Crystal, Space group, System, Method, Remark, Surface energy γ [J/m2]
trigonal Al₂GdSi₂ (101̄1) surface, "P3̄m1, #164", terminated by Al over Si, r2SCAN, -, 0.85
KLuO2, R-3m, "(11-20) surface, 6.7 Å film", MACE-MPA-0 (machine-learned potential), -, 0.99
hexagonal AlAu₅ (101̄0) surface, "P6̄2m, #189", 8.6-Å-thick slab, MACE-MPA-0 (machine-learned potential), -, 0.76
tetragonal As₃GeInZn (105) surface, "I4̄2d, #122", -, r2SCAN, -, 0.69
Th4CN3, I4/mmm, (001) surface, r2SCAN, -, 1.19
monoclinic S₃Sb₄Sc₈ (010) surface, "C2/m, #12", -, r2SCAN, -, 0.45
hexagonal AsK₃ (101̄0) surface, "P6₃/mmc, #194", terminated at a different atomic plane, r2SCAN+rVV10, may be polar, 0.46
trigonal CdCl₆InTi (112̄0) surface, "P312, #149", 13.2-Å-thick slab, HSE06, -, 0.11
tetragonal PdSi₂Ti₂ (100) surface, "P4/mbm, #127", 12.4-Å-thick slab, PBEsol, -, 2.31
Sr2Ni2GeP, P21, "(201) surface, no spin", r2SCAN, -, 1.03
orthorhombic ScTe₂ (010) surface, "Immm, #71", -, r2SCAN+rVV10, perhaps lowered by a distortion, 0.48
rhombohedral BaF₆Os (112̄0) surface, "R3̄m, #166", 3.8-Å-thick slab, r2SCAN+rVV10, doubtful: it includes the strain energy of another functional's geometry, 0.38
hexagonal B₆YZr₂ (112̄1) surface, "P6/mmm, #191", -, r2SCAN, -, 2.54
tetragonal GeP (100) surface, "I4mm, #107", terminated by GeP over GeP, r2SCAN, -, 0.37
tetragonal B₃Bi₂Br₃ (213) surface, "I4/mcm, #140", -, r2SCAN+rVV10, -, 0.17
tetragonal CaP₂ (301) surface, "I4₁22, #98", -, r2SCAN, perhaps lowered by a distortion, 0.44
monoclinic GeSc₅Se₅ (101) surface, "C2/m, #12", -, r2SCAN, -, 0.62
cubic GeIrTe (110) surface, "P2₁3, #198", -, r2SCAN+rVV10, -, 1.02
tetragonal Cu₂₄Li₅PtZr₆ (110) surface, "P4̄m2, #115", -, PBEsol, -, 1.65
cubic La₂O₇Pt₂ (111) surface, "Fd3̄m, #227", -, PBEsol, may be polar, 1.20
rhombohedral Al₈C₅Mn₂ (0001) surface, "R3̄m, #166", -, r2SCAN, -, 1.17
rhombohedral Bi₂PoSe₂ (0001) surface, "R3̄m, #166", -, r2SCAN+rVV10, -, 0.16
tetragonal GaIr₂Mn₄Os (001) surface, "I4̄m2, #119", -, r2SCAN, -, 2.07
cubic Te (001) surface, "Pm3̄m, #221", 16.2-Å-thick slab, r2SCAN+SOC, doubtful: it includes the strain energy of another functional's geometry, 0.20